Calculated properties

We ran r2SCAN+rVV10 on the orthorhombic SrZnO$_{2}$(001)/InSe(0001) [P$\bar{6}$m2] interface and found that its ideal work of separation is 0.46 J/m^2, its closest atomic contact across the interface is 2.95 Å and its interface dipole (ID) is 0.02 eV. When tetragonal In$_{2}$LuLa$_{5}$N$_{2}$ [I4/mmm] is calculated with SevenNet-0 (machine-learned potential) (remark: without LO-TO splitting), the ω$_{max}$(Γ) is 429 cm⁻¹. We ran DFT-r2SCAN on RaSrO2 [R-3m] and found that its nearest-neighbour bond length d(Sr–O) is 2.64 Å and its nearest-neighbour bond length d(Ra–O) is 2.81 Å. We ran DFT-r2SCAN on Sc2HfSe4 [C2/m] and found that its enthalpy of formation is -1.74 eV atom⁻¹. When P41212 MgAs4(100) on P21/c Ba2TiO4(10-1) is calculated with r2SCAN+rVV10 with HSE06 band edges, the valence band discontinuity ΔE$_{v}$ (positive if higher in MgAs$_{4}$) is 2.59 eV and the conduction band discontinuity ΔE$_{c}$ (positive if higher in MgAs$_{4}$) is -1.77 eV. When tetragonal AlVZr$_{2}$N [P4/mmm] is calculated with DFT-r2SCAN, the calculated bandgap energy is 0.00 eV. When La2ScGaO6 [P21/c] (temperature: 300) is calculated with DFT-r2SCAN, the c-axis lattice thermal conductivity at 300 K from the Boltzmann transport equation with r2SCAN is 4.84 W/(m K). When monoclinic RuMnNa$_{2}$O$_{6}$ [P2$_{1}$/c] is calculated with r2SCAN+U, the number of electrons in occupied 3d states per Mn atom is 4.8, the centre of gravity of the occupied Mn 3d states with respect to the Fermi energy is -4.60 eV, the number of electrons in occupied 4d states per Ru atom is 5.5, the centre of gravity of the occupied Ru 4d states with respect to the Fermi energy is -5.15 eV, the number of electrons in occupied 2p states per O atom is 4.9 and the centre of gravity of the occupied O 2p states with respect to the Fermi energy is -3.22 eV. We ran LDA (VWN) on Mn5Pt [Cmmm] and found that its net magnetization is 0.00 μB per atom. When CsFeF6 [R-3] is calculated with DFT-HSE06 (remark: the magnetic order is undecided), the max. atomic moment is 2.51 Bohr magnetons, the volume magnetization μ$_{0M}$ is 0.00 T and the lowest energy among non-FM spin configurations, referenced to FM is 0.0 meV per magnetic atom. We ran r2SCAN+rVV10 on (SiO$_{2}$)$_{0.655}$(SrO)$_{0.215}$(B$_{2}$O$_{3}$)$_{0.102}$(Al$_{2}$O$_{3}$)$_{0.028}$ glass (remark: a learned potential made the glass) and found that its bond length averaged over all bonds is 1.885 Å and its formation energy relative to the pure elements is -3.002 eV atom⁻¹. When monoclinic SnCdCu$_{2}$Te$_{3}$Se [Cm] (at 300 K) is calculated with r2SCAN+rVV10, the frequency ω at which the normalized cumulative κ$_{L}$ of 100 nm grains reaches 50% is 37 cm⁻¹ and the frequency ω at which the normalized cumulative κ$_{L}$ of 100 nm grains reaches 90% is 83 cm⁻¹. When trigonal FeRuSrO$_{6}$ [P$\bar{3}$1c] (-1.5% biaxial strain in the (0001) plane) is calculated with DFT-HSE06, the maximum atom-resolved spin moment is 2.684 Bohr magnetons and the average in-plane normal stress (+ tensile, − compressive) is -4.115 GPa. When trigonal PtCoAsO$_{6}$ [P$\bar{3}$1c] is calculated with r2SCAN+U, the average volume per atom is 10.3 Å3/atom. We ran r2SCAN+rVV10 on the cubic SrO(100)/cubic TbN(100) interface, coincidence cell 2 and found that its ideal work of separation is 0.560 J/m^2, its closest atomic contact across the interface is 2.33 Å and its interface dipole (ID) is -1.27 eV. We ran DFT-r2SCAN on tetragonal Cu$_{2}$TiZr$_{3}$ [P4mm] and found that its rigidity modulus is 49.0 GPa, its modulus of elasticity in tension is 129 GPa, its Poisson ratio (ν) is 0.32, its ρ$_{calc}$ is 6.80 g cm⁻³, its bulk modulus of elasticity is 117 GPa and its universal anisotropy factor A$_{U}$ is 0.44.